Calculated properties

At the PBEsol level, Sc2Hf2O7 (C2/m) shows a lowest optical phonon at the zone centre (negative if imaginary) of 32.77 cm⁻¹, a mean electronic relative permittivity of 4.018 and a long-wavelength refractive index (mean over directions) of 2.005.

According to r2SCAN, K4Au7Ge2 (R-3m) has a permittivity at 633 nm (ε1) of 1.9 and a permittivity at 633 nm (ε2) of 14.

At the SCAN0 level, Ag2ZnSiTe4 (I-4) shows a computed band gap of 2.40 eV.

At the r2SCAN+rVV10 level, C4H8GeO8 (P21/c) shows a bulk modulus of 25 GPa.